crystal	symmetry	functional	result
tetragonal Pt2Rh	I4/mmm	SCAN+rVV10	unit cell volume (6 atoms) 85.74 Å³
TiAg	I41/amd	r2SCAN meta-GGA	unit cell volume (Z = 4) 138.1 Å³; volume per atom 17.26 Å³
cubic KB3H3	Fm-3m	DFT (PBE)	unit cell volume (56 atoms) 709.5 Å³; volume per atom 12.67 Å³
EuCN2	R-3m	r2SCAN meta-GGA	unit cell volume (hexagonal axes, Z = 3) 198.6 Å³
orthorhombic RhAl3	Cmcm	DFT-LDA	unit cell volume 226.7 Å³; number of formula units Z 4
Sn3PbSi2	Imm2	BEEF-vdW	unit cell volume (Z = 2) 388.7 Å³
tetragonal Co2AgPd2Si5	P4mm	DFT (PBEsol)	unit cell volume 130.0 Å³; number of formula units Z 1
monoclinic TmMg2Ir4B	P2/m	r2SCAN meta-GGA	unit cell volume 232.5 Å³; number of formula units Z 2
cubic Ga3BIn	Pm-3m	r2SCAN meta-GGA	unit cell volume (Z = 1) 89.36 Å³
TaMnNi5Rh	Pmmm	PET-OMat-S (machine-learned potential)	unit cell volume 98.13 Å³; number of formula units Z 1
trigonal Ag2TeCl6	P-31m	r²SCAN+rVV10	unit cell volume 222.0 Å³; number of atoms in the cell 9
L21 YCu2In	-	r2SCAN meta-GGA	unit cell volume (Z = 4) 287.0 Å³; volume per atom 17.94 Å³
cubic Rh2Bi	Fm-3m	vdW-DF-cx	unit cell volume 238.7 Å³; number of formula units Z 4; volume per atom 19.89 Å³
orthorhombic CaNi4O6	Cmcm	r2SCAN meta-GGA	unit cell volume 427.7 Å³; number of atoms in the cell 44
monoclinic Rb5TlC2O6F2	Pm	DFT (PBEsol)	unit cell volume 295.4 Å³; number of atoms in the cell 16
monoclinic BaPtSi4	C2/m	r2SCAN meta-GGA	unit cell volume 485.3 Å³; number of formula units Z 4